FeCu3 in P-6m2 was studied in DFT (r2SCAN), where its Fe 3d partial density of states at the Fermi level per eV per Fe atom equals 0.67 and its Cu 3d partial density of states at the Fermi level per eV per Cu atom equals 0.10. Within r2SCAN+rVV10, a (110)-oriented RbInS2 surface in C2/c, no. 15 (In-terminated, with 2 S and S beneath) is found to have an energy of occupied surface states above the valence band maximum of 0.61 eV and a half the trace of the surface stress tensor (tensile positive) of -0.1 N/m. Within BLYP, perovskite YTiO3 in Pnma is found to have an E_f of -3.35 eV/atom. Within r2SCAN+D3(BJ), Zr3SSe5 in P3m1 (at 2 GPa) is found to have a lowest zone-center optical phonon frequency (negative if imaginary) of 28.08 cm^-1. CsGaAsH in P3m1, no. 156 (same cell size and shape as CsGaPH) was studied in hybrid DFT (HSE06), where its theoretical energy gap equals 2.08 eV. a (101)-oriented PdH2S4O14 surface in P21/c, no. 14 (terminated by O (out of SO3), with H, SO (out of SO3), half a plane of O, half a plane of O, O, half a plane of O, 2 O (out of SO3), S, H, Pd, S, SO2 (out of SO3) and 2 O beneath) was studied in r2SCAN+rVV10, where its γ_surf equals 0.31 J m⁻². Within DFT (r2SCAN), Rb3NaOs2O8 in P-3m1 is found to have an average spin moment ms per Os site including the moments it induces of 2 μB. Te2SO7 in Pmn21, no. 31 was studied in r2SCAN+rVV10, where its theoretical energy gap of the non-polar reference equals 1.18 eV. elpasolite cesium sodium lanthanum bromide was studied in r2SCAN+rVV10, where its VBM-referenced center of mass of the occupied Br 4p partial DOS equals -0.95 eV. a (001)-oriented LaAuBi2 surface in P4/nmm, no. 129 (La-terminated, with Bi beneath and, on the other side, terminated by 2 Bi, with La beneath) was studied in r2SCAN+rVV10, where its averaged surface energy E_surf equals 0.87 J m⁻² and its azimuthally averaged mean surface stress (tensile > 0) equals 0.1 N/m. Within DFT-PBEsol, rock-salt CaO in Fm-3m (+1.5% uniaxial strain along [110]) is found to have a lowest zone-center optical phonon frequency (negative if imaginary) of 259.0 cm^-1. Within HSE06 + spin-orbit coupling, hole carriers in C4H7InO5 in Cmcm, no. 63 is found to have a maximum PF/τ at 300 K of 4.9 ×10¹⁰ W/(m K² s), a maximum PF/τ at 600 K of 6.9 ×10¹⁰ W/(m K² s) and a maximum PF/τ at 900 K of 6.9 ×10¹⁰ W/(m K² s).